the Al₀.₆₂₅In₀.₃₇₅N/AlN interface (substrate: GaN(0001)) was studied in HSE06 + spin-orbit coupling, where its electron barrier from the first layer into the second equals 1.765 eV, its calculated first layer's gap equals 2.795 eV and its calculated second layer's gap equals 5.080 eV.

Within PET-OMat-S (machine-learned potential), Cr1 Ni3 S4 [P-43m] (remark: without LO-TO splitting) is found to have a highest zone-center phonon frequency of 456 cm-1.

a Ca1 O11 Ta4(11-20) slab [P6₃22] (terminated by 2 O, with half a layer of O, 2 Ta, 2 O, Ta and 2 O beneath) was studied in DFT-r2SCAN, where its outer atoms move out from slab middle (O) equals -0.06 Å.

Al1 Ba1 Ga1 [C2] was studied in DFT-r2SCAN, where its colour CIELAB (L*) equals 75, its colour CIELAB (a*) equals 0.00, its colour CIELAB (b*) equals -3 and its colour CIELAB (C*) equals 3.

Gd2 O7 Si2 [P2₁/c] was studied in DFT-r2SCAN, where its depth of absorption at 30.4 nm by TDDFT equals 14.1 nm, its depth of absorption at 58.4 nm by TDDFT equals 6.9 nm, its reflectance at 30.4 nm by TDDFT equals 2.14 % and its reflectance at 58.4 nm by TDDFT equals 11.3 %.

Within HSE06 + spin-orbit coupling, p-type carriers in S4 Sn5 Te1 [C2/m] is found to have a highest power factor over relaxation time (with a coefficient of at least 100 microvolt per K, 600 K) of 14 ×10¹⁰ W/(m K² s).

Within DFT-r2SCAN, La2IrPt3Ge4 [P-4m2] is found to have a volume of 19.2 Å³/atom.

Within DFT-HSE06, Mg2MnO4 [P4122] is found to have a sizes of the largest moments within atomic spheres (Mn) of 2.64 μB.

Ge13 Nd3 Rh4 [Pm-3n] was studied in DFT-r2SCAN, where its volume equals 18.6 Å³/atom.

Within DFT-HSE06, substitutional fluorine on the selenium site (F_Se) in Ga2 Mg2 S4 Se1 [P-3m1] is found to have a transition level above valence band (+1/0) of 1.31 eV and a transition level below conduction band (+1/0) of 0.03 eV.

Mg3PdCu2 [P4/mmm] was studied in DFT-r2SCAN, where its volume equals 15.4 Å³/atom.

Within r2SCAN + spin-orbit coupling, Cu2SnO3 [Imm2] (remark: The undoped crystal's own electrons and holes change the coefficient by 10 μV/K or more up to 10²¹ per cm³ at 300 K, up to 10²¹ at 600 K and up to 10²¹ at 900 K, and the second set's often at heavier doping and lower temperature too. Those values, of which some even have their sign reversed, hang on the overlap, and on giving electrons and holes the same relaxation time. r2SCAN can close a real gap. HSE06 gives these bands no gap) is found to have a undoped conductivity over relaxation time (a, 300 K) of 18 ×10¹⁸ per Ω m s, a undoped conductivity over relaxation time (a, 600 K) of 25 ×10¹⁸ per Ω m s, a undoped conductivity over relaxation time (a, 900 K) of 33 ×10¹⁸ per Ω m s, a undoped conductivity over relaxation time (b, 300 K) of 12 ×10¹⁸ per Ω m s, a undoped conductivity over relaxation time (b, 600 K) of 16 ×10¹⁸ per Ω m s and a undoped conductivity over relaxation time (b, 900 K) of 19 ×10¹⁸ per Ω m s.